First-principles data

Cd3BeS4 (space group P-43m) by DFT-r2SCAN -> average partial charge on cadmium by Bader partitioning 0.92 e, average partial charge on beryllium by Bader partitioning 1.68 e, average partial charge on sulfur by Bader partitioning -1.11 e